DFT results

Q: What does vdW-DF3-opt2 give for ZnTe in F-43m?
A: The unit cell volume is 229.9 Å³, the number of formula units Z is 4 and the volume per atom is 28.74 Å³.

Task: estimate the r2SCAN+U+rVV10 result for VTcBr2Cl4 in C2/m.
Answer: cell volume (16 atoms) 405.9 Å³

Task: estimate the HISS result for Ag<sub>2</sub>CuAl in P4mm.
Answer: conventional cell volume (Z = 1) 61.70 Å³

Q: What does r2SCAN meta-GGA give for KAgTe in P-6m2?
A: The cell volume V is 97.29 Å³ and the number of atoms in the cell is 3.

Q: What does PET-OMat-S+D3(BJ) (machine-learned potential) give for delafossite CuGaO<sub>2</sub>?
A: The unit-cell volume (hexagonal axes) is 133.3 Å³ and the number of atoms in the cell is 12.

Q: What does r2SCAN meta-GGA give for Tm<sub>2</sub>S<sub>3</sub> in Pnma?
A: The volume of the unit cell (20 atoms) is 412.8 Å³.

Q: What does DFT (PBEsol) give for Ti2WNi in P4/mmm?
A: The unit cell volume is 57.53 Å³ and the number of formula units Z is 1.

Task: estimate the DFT (PBE) result for Cr in Im-3m (remark: doubtful).
Answer: cell volume V 23.05 Å³ and number of atoms in the cell 2

Q: What does HSE06+D3 give for AgInTe2 in I-42d?
A: The unit cell volume (16 atoms) is 517.3 Å³ and the volume per atom is 32.33 Å³.

Task: estimate the r2SCAN meta-GGA result for In<sub>2</sub>BiTe in Cmcm.
Answer: unit-cell volume (16 atoms) 531.9 Å³

Task: estimate the r2SCAN+rVV10 result for UOCl3 in P42/mnm.
Answer: unit cell volume 517.0 Å³, number of atoms in the cell 20 and volume per atom 25.85 Å³

Q: What does PET-OMAD-S+D3(BJ) (machine-learned potential) give for Li<sub>2</sub>BaCdSb<sub>2</sub> in C2/m?
A: The volume of the unit cell (Z = 2) is 282.7 Å³.

Q: What does rev-vdW-DF2 give for ZrMo<sub>3</sub>S<sub>5</sub>Te<sub>3</sub> in P3m1?
A: The volume of the conventional unit cell is 253.1 Å³, the number of formula units Z is 1 and the volume per atom is 21.09 Å³.

Task: estimate the DFT (PBEsol) result for Zn4Hg4SeSTe6 in Cm.
Answer: unit-cell volume 936.6 Å³, number of formula units Z 2 and volume per atom 29.27 Å³

Q: What does r2SCAN meta-GGA give for Y<sub>5</sub>Mg in C2/m?
A: The conventional cell volume (12 atoms) is 377.6 Å³.

Q: What does r2SCAN+rVV10 give for Sr4Ta2O9 in P63/m?
A: The unit cell volume is 464.9 Å³ and the number of atoms in the cell is 30.